Compound	Space group	System	Method	Remark	Result
RbZn(HSeO3)2Cl	P2/c	Cl vacancy	r²SCAN with HSE06 band edges	-	zero phonon line (hole capture at charge 0) 4.18 eV; relaxation energy (hole capture at charge 0) 1.92 eV; mean phonon energy (hole capture at charge 0) 49 meV; classical barrier to nonradiative capture (hole capture at charge 0) 0.67 eV; emission peak if radiative (hole capture at charge 0) 2.27 eV; emission width at 300 K (hole capture at charge 0) 0.84 eV
scheelite calcium wolframate	-	point defect Vac_O	r²SCAN with HSE06 band edges	further charges may be stable	zero phonon line (electron capture at charge +2) 3.25 eV; relaxation energy (electron capture at charge +2) 1.45 eV; mean phonon energy (electron capture at charge +2) 51 meV; lower bound on the Huang Rhys factor (electron capture at charge +2) 28.8; classical barrier to nonradiative capture (electron capture at charge +2) 0.55 eV; emission peak if radiative (electron capture at charge +2) 1.80 eV
K2Ag4S3	C2/m	Fe on Ag's site, site 4i at 0.49 0 0.62	r²SCAN with HSE06 band edges	further charges may be stable	zero phonon line (hole capture at charge +1) 0.44 eV; relaxation energy (hole capture at charge +1) 0.38 eV; mean phonon energy (hole capture at charge +1) 22 meV; lower bound on the Huang Rhys factor (hole capture at charge +1) 17.1; classical barrier to nonradiative capture (hole capture at charge +1) 0.00 eV
monoclinic Pd(NO₃)₂ (palladous nitrate)	No. 14	point defect F_O, reduced coordinates (0.03, 0.19, 0.21), position 4e	r²SCAN+rVV10 with HSE06 band edges	further charges may be stable	zero phonon line (hole capture at charge -1) 2.01 eV; relaxation energy (hole capture at charge -1) 0.43 eV; emission peak if radiative (hole capture at charge -1) 1.58 eV
KCuS	Pnma	Mg on Cu's site	r²SCAN+rVV10 with HSE06 band edges	-	zero phonon line (hole capture at charge 0) 1.89 eV; relaxation energy (hole capture at charge 0) 0.59 eV; mean phonon energy (hole capture at charge 0) 26 meV; lower bound on the Huang Rhys factor (hole capture at charge 0) 23.0; classical barrier to nonradiative capture (hole capture at charge 0) 0.72 eV; emission peak if radiative (hole capture at charge 0) 1.30 eV
monoclinic ordered BeSnAs₁.₅P₀.₅	No. 5	point defect O_P	r²SCAN with HSE06 band edges	further charges may be stable	zero phonon line (electron capture at charge +1) 1.14 eV; relaxation energy (electron capture at charge +1) 0.34 eV; mean phonon energy (electron capture at charge +1) 28 meV; lower bound on the Huang Rhys factor (electron capture at charge +1) 11.9; classical barrier to nonradiative capture (electron capture at charge +1) 0.49 eV; emission peak if radiative (electron capture at charge +1) 0.81 eV
clinopyroxene MgCaGe₂O₆	-	point defect F_O, 8f site at (0.14, 0.26, 0.66)	r²SCAN with HSE06 band edges	-	zero phonon line (hole capture at charge -1) 3.87 eV; relaxation energy (hole capture at charge -1) 1.69 eV; mean phonon energy (hole capture at charge -1) 53 meV; lower bound on the Huang Rhys factor (hole capture at charge -1) 31.8; classical barrier to nonradiative capture (hole capture at charge -1) 0.70 eV; emission peak if radiative (hole capture at charge -1) 2.18 eV
orthorhombic ThBaBr₆	No. 51	point defect Se_Br, lattice site 4i, frac. coords [0.07, 0, 0.86]	r²SCAN+rVV10 with HSE06 band edges	-	zero phonon line (electron capture at charge 0) 2.34 eV; relaxation energy (electron capture at charge 0) 0.78 eV; mean phonon energy (electron capture at charge 0) 16 meV; lower bound on the Huang Rhys factor (electron capture at charge 0) 49.8; classical barrier to nonradiative capture (electron capture at charge 0) 0.78 eV; emission peak if radiative (electron capture at charge 0) 1.56 eV
rhombohedral LiTaF₆ (lithium hexafluorotantalate)	No. 148	point defect Vac_Li	r²SCAN with HSE06 band edges	-	zero phonon line (electron capture at charge 0) 7.08 eV; relaxation energy (electron capture at charge 0) 2.56 eV; mean phonon energy (electron capture at charge 0) 57 meV; lower bound on the Huang Rhys factor (electron capture at charge 0) 45.2; classical barrier to nonradiative capture (electron capture at charge 0) 1.99 eV; emission peak if radiative (electron capture at charge 0) 4.52 eV
Pr4Ga2O9	P21/c	Er on Pr's site, site 4e at 0.47 0.59 0.19	r²SCAN with HSE06 band edges	-	zero phonon line (electron capture at charge +1) 4.24 eV; relaxation energy (electron capture at charge +1) 1.26 eV; mean phonon energy (electron capture at charge +1) 45 meV; lower bound on the Huang Rhys factor (electron capture at charge +1) 28.2; classical barrier to nonradiative capture (electron capture at charge +1) 1.76 eV; emission peak if radiative (electron capture at charge +1) 2.98 eV
monoclinic TaSr₂N₃	No. 15	point defect W_Ta	r²SCAN with HSE06 band edges	-	zero phonon line (hole capture at charge 0) 2.60 eV; relaxation energy (hole capture at charge 0) 0.59 eV; mean phonon energy (hole capture at charge 0) 72 meV; lower bound on the Huang Rhys factor (hole capture at charge 0) 8.2; classical barrier to nonradiative capture (hole capture at charge 0) 1.72 eV; emission peak if radiative (hole capture at charge 0) 2.01 eV
tetragonal ZnCs₃H₅	No. 140	point defect Vac_Cs, Wyckoff site 8h, x = 0.18, y = 0.68, z = 0	r²SCAN with HSE06 band edges	further charges may be stable	zero phonon line (electron capture at charge 0) 3.08 eV; relaxation energy (electron capture at charge 0) 0.43 eV; mean phonon energy (electron capture at charge 0) 67 meV; classical barrier to nonradiative capture (electron capture at charge 0) 4.10 eV; emission peak if radiative (electron capture at charge 0) 2.65 eV; emission width at 300 K (electron capture at charge 0) 0.43 eV
Ba3ZnON2	P4/mmm	C on N's site	r²SCAN with HSE06 band edges	-	zero phonon line (hole capture at charge -1) 0.82 eV; relaxation energy (hole capture at charge -1) 0.43 eV; mean phonon energy (hole capture at charge -1) 45 meV; lower bound on the Huang Rhys factor (hole capture at charge -1) 9.5; emission peak if radiative (hole capture at charge -1) 0.39 eV
Ba2InTaO6	Fm-3m	In on Ba's site	r²SCAN with HSE06 band edges	further charges may be stable	zero phonon line (electron capture at charge +1) 3.40 eV; relaxation energy (electron capture at charge +1) 1.93 eV; mean phonon energy (electron capture at charge +1) 37 meV; lower bound on the Huang Rhys factor (electron capture at charge +1) 52.5; classical barrier to nonradiative capture (electron capture at charge +1) 0.28 eV; emission peak if radiative (electron capture at charge +1) 1.47 eV
orthorhombic plumbous oxide	-	point defect Co_Pb	r²SCAN+rVV10 with HSE06 band edges	further charges may be stable	zero phonon line (hole capture at charge 0) 1.62 eV; relaxation energy (hole capture at charge 0) 1.02 eV; mean phonon energy (hole capture at charge 0) 47 meV; lower bound on the Huang Rhys factor (hole capture at charge 0) 21.6; classical barrier to nonradiative capture (hole capture at charge 0) 0.09 eV
β-gallium sesquioxide	-	point defect Nᵢ	r²SCAN with HSE06 band edges	further charges may be stable	zero phonon line (hole capture at charge 0) 2.13 eV; mean phonon energy (hole capture at charge 0) 72 meV; lower bound on the Huang Rhys factor (hole capture at charge 0) 15.9; classical barrier to nonradiative capture (hole capture at charge 0) 0.22 eV; emission peak if radiative (hole capture at charge 0) 0.99 eV; emission width at 300 K (hole capture at charge 0) 0.72 eV
wurtzite zinc monoselenide	-	point defect Se_Zn	r²SCAN with HSE06 band edges	-	zero phonon line (hole capture at charge -1) 1.82 eV; relaxation energy (hole capture at charge -1) 0.94 eV; mean phonon energy (hole capture at charge -1) 13 meV; lower bound on the Huang Rhys factor (hole capture at charge -1) 72.1; classical barrier to nonradiative capture (hole capture at charge -1) 0.21 eV; emission peak if radiative (hole capture at charge -1) 0.88 eV
trigonal Hf₂N₂S	No. 164	point defect Vac_S	r²SCAN with HSE06 band edges	further charges may be stable	zero phonon line (hole capture at charge +1) 1.20 eV; relaxation energy (hole capture at charge +1) 0.47 eV; mean phonon energy (hole capture at charge +1) 45 meV; lower bound on the Huang Rhys factor (hole capture at charge +1) 10.5; classical barrier to nonradiative capture (hole capture at charge +1) 0.29 eV; emission peak if radiative (hole capture at charge +1) 0.74 eV
orthorhombic ZnTbCsSe₃	No. 63	point defect F_Se, 8f site at (0, 0.38, 0.56)	r²SCAN+rVV10 with HSE06 band edges	-	zero phonon line (hole capture at charge -1) 1.92 eV; relaxation energy (hole capture at charge -1) 0.84 eV; mean phonon energy (hole capture at charge -1) 21 meV; lower bound on the Huang Rhys factor (hole capture at charge -1) 40.5; classical barrier to nonradiative capture (hole capture at charge -1) 0.35 eV; emission peak if radiative (hole capture at charge -1) 1.08 eV
orthorhombic ZnSr₂P₂	No. 36	point defect Vac_Sr, site 4a: 0 0.03 0	r²SCAN+rVV10 with HSE06 band edges	-	zero phonon line (electron capture at charge +2) 0.92 eV; relaxation energy (electron capture at charge +2) 0.27 eV; mean phonon energy (electron capture at charge +2) 22 meV; lower bound on the Huang Rhys factor (electron capture at charge +2) 12.1; classical barrier to nonradiative capture (electron capture at charge +2) 0.40 eV; emission peak if radiative (electron capture at charge +2) 0.66 eV
triclinic C₄H₈Li₂O₈	No. 2	point defect Vac_C, lattice site 2i, frac. coords [0.38, 0.84, 0.17]	r²SCAN+rVV10 with HSE06 band edges	further charges may be stable	zero phonon line (hole capture at charge -1) 4.97 eV; relaxation energy (hole capture at charge -1) 3.18 eV; emission peak if radiative (hole capture at charge -1) 1.79 eV; emission width at 300 K (hole capture at charge -1) 1.26 eV
trigonal CaAs₂O₆	No. 162	point defect N_O	r²SCAN with HSE06 band edges	-	zero phonon line (hole capture at charge -1) 3.14 eV; relaxation energy (hole capture at charge -1) 1.24 eV; mean phonon energy (hole capture at charge -1) 66 meV; lower bound on the Huang Rhys factor (hole capture at charge -1) 18.9; classical barrier to nonradiative capture (hole capture at charge -1) 0.73 eV; emission peak if radiative (hole capture at charge -1) 1.90 eV
cubic ordered In₀.₂₅Al₀.₇₅Sb	No. 215	point defect Sbᵢ	r²SCAN+rVV10 with HSE06 band edges	-	zero phonon line (hole capture at charge 0) 0.78 eV; relaxation energy (hole capture at charge 0) 0.55 eV
ferroelectric orthorhombic zirconium(IV) oxide	-	point defect Ti_Zr	HSE06	-	zero phonon line (hole capture at charge -1) 3.66 eV; relaxation energy (hole capture at charge -1) 1.09 eV; mean phonon energy (hole capture at charge -1) 70 meV; lower bound on the Huang Rhys factor (hole capture at charge -1) 15.6; classical barrier to nonradiative capture (hole capture at charge -1) 1.52 eV; emission peak if radiative (hole capture at charge -1) 2.57 eV